At the GGA-PBEsol level, CrMoV2 in Immm shows a cell volume V of 103.9 Å³ and a number of formula units Z of 2. According to optB88-vdW, CdS3Se2Zn4 in R3m has a cell volume V (hexagonal axes) of 670.1 Å³, a number of formula units Z of 3 and a volume per atom of 22.34 Å³. According to r²SCAN, Mg2O4Si in P-3m1 has a cell volume V of 145.9 Å³ and a number of formula units Z of 2. At the r²SCAN level, Rh6Sn6Ti5 in R-3m shows a cell volume V (hexagonal axes, 51 atoms) of 966.4 Å³ and a volume per atom of 18.95 Å³. At the r²SCAN level, HfIr2 in I41/amd shows a cell volume V of 383.0 Å³ and a number of formula units Z of 8. According to GGA-PBE, rutile IrO2 has a cell volume V (6 atoms) of 65.20 Å³. According to PBE+D3(BJ), STeW in P-6m2 has a cell volume V (6 atoms) of 122.6 Å³. According to SevenNet-0+D3(BJ) (machine-learned potential), In4Se3S in P1 (remark: doubtful: it relaxed to a cell whose proportions differ from the given one's by over 8%) has a cell volume V of 201.5 Å³ and a number of formula units Z of 1. According to GGA-PBEsol, Au2CNa4S in Amm2 has a cell volume V (Z = 2) of 309.3 Å³ and a volume per atom of 19.33 Å³. According to PET-OMat-S (machine-learned potential), PbSe4Sn2Zn in P1 has a cell volume V (8 atoms) of 234.9 Å³. According to LDA, AgCuGaInTe4 in I-4 has a cell volume V of 461.2 Å³ and a number of atoms in the cell of 16. According to r²SCAN, Ag3CuIn8 in C222 has a cell volume V (Z = 2) of 520.7 Å³.